Compound & Functional & Remark & Unrelaxed interfacial cleavage energy [J/m^2] & Interface distance d [Å] & Contact work function [eV] & Sheet-induced vacuum level shift [eV] \\
\hline
As(01-12)–ML InSe interface & r2SCAN+rVV10 & - & 0.287 & 3.33 & 4.444 & 0.040 \\
Hf(0001)–ML GaTe interface & r2SCAN+rVV10 & the sheet didn't stay whole & 1.596 & 2.562 & 4.544 & -0.263 \\
In(001)–ML WSe2 interface & r2SCAN+rVV10 & - & 0.375 & 3.363 & 4.050 & 0.113 \\
Pd(111)–ML InSe interface & r2SCAN+rVV10 & - & 1.209 & 2.254 & 5.330 & -0.557 \\
Ru(10-10)–ML h-BN interface & r2SCAN+rVV10 & - & 0.772 & 2.653 & 4.881 & -1.225 \\
Sc(10-10)–ML WSe2 interface & r2SCAN+rVV10 & the sheet didn't stay whole & 2.347 & 2.009 & 3.682 & 0.624 \\
monolayer MoSi2N4 on VTe2 & r2SCAN+rVV10 & - & 0.299 & 3.60 & 4.69 & -0.137 \\
Ca2N–ML ZrNCl interface & r2SCAN+rVV10 & the sheet didn't stay whole & 2.34 & 2.17 & 3.59 & 0.638 \\
Sc(0001)–ML WS2 interface & r2SCAN+rVV10 & - & 1.988 & 2.166 & 3.704 & 0.789 \\
monolayer ZrSe3 on Ta(111) & r2SCAN+rVV10 & the sheet didn't stay whole & 5.79 & 1.38 & 3.84 & 1.49 \\
monolayer SnS on In(001) & r2SCAN+rVV10 & - & 0.465 & 3.09 & 4.04 & -0.105 \\
VSe2–ML MoTe2 interface & r2SCAN+rVV10 & - & 0.312 & 3.57 & 5.19 & -0.300 \\
Zn(0001)–ML SnSe interface & r2SCAN+rVV10 & - & 0.570 & 3.021 & 4.259 & -0.206 \\
Pt3Sn(111)–ML WSSe (S side down) interface & r2SCAN+rVV10 & - & 0.805 & 2.65 & 5.23 & -1.05 \\
Cd(0001)–ML SnS2 interface & r2SCAN+rVV10 & - & 0.575 & 2.98 & 3.91 & 1.15 \\
1T-TaS2–ML InSe interface & r2SCAN+rVV10 & - & 0.253 & 3.292 & 5.196 & -0.082 \\